Calculated properties

* VB(111)/Cu3Al(100): r²SCAN+rVV10 work of separation 3.45 J/m², shortest distance across 2.04 Å, contact potential -0.23 eV
* CaTiO3(001)/InGaSb2(100) [zincblende (110)]: r²SCAN+rVV10 work of separation 0.50 J/m², shortest distance across 2.19 Å, interface dipole -0.86 eV
* In4Sn3O12(001)/KNdS2(0001): r²SCAN+rVV10 work of separation 0.49 J/m², shortest distance across 2.55 Å
* V5Si3(100)/ZrN(100): r²SCAN+rVV10 work of separation 4.82 J/m², shortest distance across 2.00 Å, contact potential 1.66 eV
* Bi4Se3(0001)/AlF3(0001): r²SCAN+rVV10 (remark: this method failed a lab check: work of separation) work of separation 0.174 J/m²
* ScAl3(110)/Hf3Al3C5(0001), fit 2: r²SCAN+rVV10 work of separation 2.56 J/m², shortest distance across 2.58 Å, contact potential 0.374 eV
* LaSF(001)/Cu2CdSiTe4(001): r²SCAN+rVV10 work of separation 0.381 J/m², shortest distance across 2.28 Å, interface dipole 0.238 eV
* CoSi(100)/CaAgAs(10-10): r²SCAN+rVV10 (remark: this method failed a lab check: work of separation) work of separation 1.98 J/m²
* I4/mmm TaNi2(110) on F-43m CuBr(110): r²SCAN+rVV10 (remark: this method failed a lab check: work of separation) work of separation 2.02 J/m²
* YSi(001)/Sr2ZnN2(001), fit 2: r²SCAN+rVV10 (remark: this method failed a lab check: work of separation) work of separation 0.950 J/m²
* Fm-3m ScS(100) on I4/mmm In(001): r²SCAN+rVV10 work of separation 0.892 J/m², shortest distance across 3.03 Å, contact potential -1.22 eV
* MgSiAs2(101)/AgAlSe2(101), fit 3: r²SCAN+rVV10 work of separation 1.05 J/m², shortest distance across 2.51 Å, interface dipole -0.98 eV
* PtSe2(0001)/MgV2O6(001): r²SCAN+rVV10 (remark: this method failed a lab check: work of separation) work of separation 0.34 J/m²
* BiSe2(10-1)/KN3(001): r²SCAN+rVV10 work of separation 0.290 J/m², shortest distance across 2.54 Å, interface dipole 0.615 eV
* BiOCl(001)/cubic SrZrO3(100): r²SCAN+rVV10 work of separation 0.376 J/m², shortest distance across 3.09 Å, interface dipole -0.0341 eV
* Fm-3m Cu(111) on P63/mmc Ti2AlN(0001): r²SCAN+rVV10 work of separation 4.31 J/m², shortest distance across 2.46 Å, contact potential -0.05 eV